Calculated properties

With r²SCAN+U+rVV10, we obtain for CoPO3F [Cmc2_1, no. 36] a volume of the conventional unit cell (Z = 4) of 271.2 Å³. Calculations on RuPt3 [P4/nmm] with DFT (r2SCAN) yield a cell volume of 118.7 Å³, a number of formula units Z of 2 and a volume per atom of 14.84 Å³. Calculations on Li3Al2GaO6 [C2/m, no. 12] with DFT (PBE) yield a unit cell volume (24 atoms) of 205.8 Å³. Calculations on Zr2CoRu [P4/mmm, no. 123] with DFT (r2SCAN) yield a unit cell volume (4 atoms) of 67.76 Å³ and a volume per atom of 16.94 Å³.